Calculated properties

Task: estimate the DD-RSH-CAM result for a missing Zn atom in double perovskite La2ZnTiO6.
Answer: transition level above valence band (+2/-2) 1.50 eV and transition level below conduction band (+2/-2) 4.40 eV

Task: estimate the r²SCAN with HSE06 band edges result for Li on Zn's site in Zn2Si2AsP3 (C2).
Answer: transition level above valence band (0/-1) 0.04 eV and transition level below conduction band (0/-1) 1.86 eV

Task: estimate the DD-RSH-CAM result for a Cu self-interstitial in orthorhombic BaCu2Se2.
Answer: transition level above valence band (+1/0) 1.97 eV, transition level below conduction band (+1/0) 0.13 eV, transition level above valence band (0/-1) 2.09 eV and transition level below conduction band (0/-1) 0.01 eV

Q: What does HSE06 give for substitutional Te on the Sb site in LaZnSbO (P4/nmm, #129)?
A: The transition level above valence band (+1/0) is 0.58 eV and the transition level below conduction band (+1/0) is 0.00 eV.

Task: estimate the r²SCAN with HSE06 band edges result for Mn on Sn's site in SrSnS3 (Pnma) (remark: further charges may be stable).
Answer: transition level above valence band (0/-1) 1.04 eV and transition level below conduction band (0/-1) 0.57 eV

Task: estimate the HSE06 result for H in an interstitial position in Ca5MgTe6 (C2/m, #12).
Answer: transition level above valence band (+1/-1) 1.11 eV and transition level below conduction band (+1/-1) 1.26 eV

Q: What does r²SCAN+rVV10 with HSE06 band edges give for substitutional vanadium on the Ta site in AgCu2TaSe4 (P-42m, #111)?
A: The transition level above valence band (0/-1) is 1.72 eV and the transition level below conduction band (0/-1) is 0.59 eV.

Task: estimate the r²SCAN with HSE06 band edges result for substitutional Tb on the Zn site in ZnBe3Te4 (P-43m, #215) (remark: 4f levels left out).
Answer: transition level above valence band (+1/0) 1.78 eV, transition level below conduction band (+1/0) 0.93 eV and transition level above valence band (0/-1) 2.48 eV

Q: What does HSE06 give for C on O's site next to Zr on Al's site in alpha-Al2O3 (R-3c)?
A: The transition level above valence band (0/-1) is 4.54 eV and the transition level below conduction band (0/-1) is 3.57 eV.

Q: What does r²SCAN+rVV10 with HSE06 band edges give for substitutional F on the Se site in Ba2YAlSe5 (P-1, #2) (Wyckoff position 2i (0.01, 0.76, 0.51))?
A: The transition level above valence band (+1/0) is 2.48 eV and the transition level below conduction band (+1/0) is 0.05 eV.

Task: estimate the r²SCAN+rVV10 with HSE06 band edges result for antisite Zn on the Se sublattice in MgZnSe2 (Pna2_1, #33) (Wyckoff position 4a (0.07, 0.62, 0.37)) (remark: further charges may be stable).
Answer: transition level above valence band (+2/+1) 1.44 eV, transition level below conduction band (+2/+1) 1.69 eV, transition level above valence band (+1/0) 1.89 eV, transition level below conduction band (+1/0) 1.24 eV, transition level above valence band (0/-1) 2.65 eV and transition level below conduction band (0/-1) 0.47 eV

Task: estimate the HSE06 result for Ca on Na's site in O3-NaRhO2 (R-3m) (remark: further charges may be stable).
Answer: transition level above valence band (+1/0) 2.52 eV and transition level below conduction band (+1/0) 0.69 eV

Task: estimate the HSE06 result for substitutional C on the P site in Ba2CaAl2P4 (C2/m, #12) (Wyckoff position 4i (0.21, 0, 0.17)).
Answer: transition level above valence band (0/-1) 0.04 eV and transition level below conduction band (0/-1) 0.97 eV

Task: estimate the r²SCAN with HSE06 band edges result for substitutional Cl on the S site in IrPS (P2_13, #198) (remark: further charges may be stable).
Answer: transition level above valence band (+1/0) 2.17 eV and transition level below conduction band (+1/0) 0.55 eV

Q: What does r²SCAN+rVV10 with HSE06 band edges give for an As self-interstitial in Ba(AsF6)2 (P1, #1) (remark: further charges may be stable)?
A: The transition level above valence band (+3/+1) is 2.51 eV and the transition level below conduction band (+3/+1) is 5.54 eV.

Q: What does DD-RSH-CAM give for Se vacancy in SrCa2Se3 (P-3m1) (site 1b at 0 0 0.5) (remark: further charges may be stable)?
A: The transition level above valence band (+2/+1) is 1.91 eV, the transition level below conduction band (+2/+1) is 1.70 eV, the transition level above valence band (+1/0) is 2.85 eV and the transition level below conduction band (+1/0) is 0.76 eV.

Task: estimate the HSE06 result for C on O's site next to interstitial H in monoclinic ZrO2 (P21/c).
Answer: transition level above valence band (+3/+1) 2.71 eV, transition level below conduction band (+3/+1) 2.50 eV, transition level above valence band (+1/-1) 2.91 eV, transition level below conduction band (+1/-1) 2.29 eV, transition level above valence band (-1/-3) 4.94 eV and transition level below conduction band (-1/-3) 0.26 eV

Q: What does r²SCAN+rVV10 with HSE06 band edges give for interstitial H in Rb3GePSe7 (P-1) (remark: further charges may be stable)?
A: The transition level above valence band (+1/-1) is 1.22 eV and the transition level below conduction band (+1/-1) is 1.28 eV.

Q: What does DD-RSH-CAM give for C on Sb's site in HgGa4Sb4Te (R3m) (site 3a at 0 0 0.85)?
A: The transition level above valence band (0/-1) is 0.02 eV and the transition level below conduction band (0/-1) is 0.66 eV.

Q: What does DD-RSH-CAM give for Li on Sr's site in delta′-SrSiO3 (P21/c) (site 4e at 0.22 0.1 0.13) (remark: further charges may be stable)?
A: The transition level above valence band (0/-1) is 2.35 eV and the transition level below conduction band (0/-1) is 6.41 eV.

Task: estimate the r²SCAN+rVV10 with HSE06 band edges result for antisite Ag on the Nb sublattice in Ag3NbSe2S2 (Cmm2, #35) (remark: further charges may be stable).
Answer: transition level above valence band (+1/0) 0.31 eV, transition level below conduction band (+1/0) 1.97 eV, transition level above valence band (0/-1) 0.96 eV, transition level below conduction band (0/-1) 1.32 eV, transition level above valence band (-1/-2) 1.77 eV and transition level below conduction band (-1/-2) 0.51 eV

Q: What does HSE06 give for substitutional Pr on the Na site in Na5Hf2F13 (C2/m, #12) (Wyckoff position 2a (0, 0, 0)) (remark: 4f levels left out)?
A: The transition level above valence band (+2/+1) is 7.24 eV, the transition level below conduction band (+2/+1) is 1.78 eV, the transition level above valence band (+1/0) is 7.75 eV, the transition level below conduction band (+1/0) is 1.27 eV, the transition level above valence band (0/-1) is 8.57 eV and the transition level below conduction band (0/-1) is 0.45 eV.

Task: estimate the r²SCAN with HSE06 band edges result for a La self-interstitial in La(CN2)Cl (P2_1/m, #11).
Answer: transition level above valence band (+3/+2) 2.90 eV and transition level below conduction band (+3/+2) 1.76 eV

Q: What does DD-RSH-CAM give for substitutional Li on the Zn site in Mg2ZnSe2S (Cmc2_1, #36) (remark: further charges may be stable)?
A: The transition level above valence band (+1/0) is 0.42 eV, the transition level below conduction band (+1/0) is 3.97 eV, the transition level above valence band (0/-1) is 0.86 eV and the transition level below conduction band (0/-1) is 3.53 eV.

Q: What does HSE06 give for substitutional Ga on the Si site in O-Hf-Si glass (16.7 at.% Hf and 16.7 at.% Si, balance O) (arithmetic mean over sites) (remark: this method failed its lab check; a learned potential made the glass; the carrier often lies away from the defect)?
A: The transition level above valence band (-1/-2) is 5.41 eV, the transition level below conduction band (-1/-2) is 0.53 eV, the transition level above valence band (-2/-3) is 4.54 eV and the transition level below conduction band (-2/-3) is 1.40 eV.

Task: estimate the HSE06 result for Mo vacancy in Sr2ZnMoO6 (I4/m).
Answer: transition level above valence band (+4/+3) 0.36 eV, transition level below conduction band (+4/+3) 3.28 eV, transition level above valence band (-2/-6) 2.33 eV and transition level below conduction band (-2/-6) 1.31 eV

Q: What does r²SCAN with HSE06 band edges give for substitutional N on the S site in Tb2Ti2O5S2 (I4/mmm, #139) (remark: 4f levels left out)?
A: The transition level above valence band (+3/+2) is 0.28 eV and the transition level below conduction band (+3/+2) is 1.61 eV.

Q: What does r²SCAN with HSE06 band edges give for substitutional Mn on the Li site in Li8TaNb7O24 (R3, #146) (Wyckoff position 3a (0, 0, 0.5)) (remark: further charges may be stable)?
A: The transition level above valence band (+2/+1) is 2.97 eV, the transition level below conduction band (+2/+1) is 2.07 eV, the transition level above valence band (+1/0) is 4.77 eV and the transition level below conduction band (+1/0) is 0.27 eV.

Q: What does PBE0 give for a missing Zr atom paired with substitutional Ta on the Hf site in HfZrO4 (Pc, #7) (ordered mixed crystal) (remark: the host may rearrange around Ta_Hf–v_Zr(0); Ta_Hf–v_Zr can rearrange into a lower defect)?
A: The transition level above valence band (0/-1) is 2.06 eV.

Task: estimate the HSE06 result for substitutional F on the Se site in ZnBe2Se3 (Cc, #9) (Wyckoff position 4a (0.14, 0.1, 0.39)).
Answer: transition level above valence band (+1/-1) 2.08 eV and transition level below conduction band (+1/-1) 1.46 eV

Task: estimate the HSE06 result for antisite As on the O sublattice in Sr4SbAsO (I4mm, #107).
Answer: transition level above valence band (0/-1) 1.63 eV and transition level below conduction band (0/-1) 0.11 eV

Q: What does r²SCAN+rVV10 with HSE06 band edges give for a missing Bi atom in AgBi3Te5 (C2/m, #12) (Wyckoff position 4i (0.03, 0, 0.29)) (remark: further charges may be stable)?
A: The transition level above valence band (+1/-3) is 0.01 eV and the transition level below conduction band (+1/-3) is 0.58 eV.